First-principles data

SrH₂PbO₂BrCl (space group Cm) by r2SCAN => cell volume V (Z = 2) 300.1 Å³
Nb₂Co₇ (space group C2/m) by r2SCAN (remark: doubtful) => unit cell volume 219.9 Å³, number of formula units Z 2
TiCu4Si (space group Cmcm) by r2SCAN => unit cell volume (24 atoms) 302.4 Å³
NbMoN₂ (space group P6̄m2) by PBEsol => cell volume (4 atoms) 41.07 Å³
Hg₂CdSeTe₂ (space group I4̄m2) by SevenNet-l3i5 (machine-learned potential) => cell volume V 416.4 Å³, number of atoms in the cell 12, volume per atom 34.70 Å³
SrV₂O₅ (space group P2₁2₁2₁) by r2SCAN+U => cell volume (32 atoms) 413.4 Å³
ordered Ba₀.₈Sr₀.₂S (space group Immm) by r2SCAN+rVV10 => cell volume V 631.4 Å³, number of atoms in the cell 20
Er₇Au₂Te₂ (space group C2/m) by r2SCAN+rVV10 => unit cell volume (Z = 4) 1161 Å³
C₁₁H₁₂O₅ (space group P1̄) by r2SCAN+rVV10 => unit cell volume 476.0 Å³, number of formula units Z 2
Ag₃In (space group I4/mmm) by PET-OMAD-S (machine-learned potential) => unit cell volume 142.1 Å³, number of atoms in the cell 8
SnMoS4 (space group Cm) by rVV10 => volume of the conventional unit cell 256.7 Å³, number of formula units Z 2
AgMg₂InS₄ (space group I4̄2m) by r2SCAN => volume of the unit cell 377.6 Å³, number of formula units Z 2